Simulation summary

Crystal, Symmetry, Method, n-type DOS effective mass [m_0], Effective density of states in the conduction band at 300 K [per cm³], gap to the next-higher conduction band [eV], Hole effective mass mp* [m_0], Hole density-of-states effective mass [m_0], Nv at 300 K [per cm³]
Zn5K2P4, "Cmcm, no. 63", DFT (r2SCAN), 0.38, 5.8e+18, 0.23, 0.54, 1.4, 4.1e+19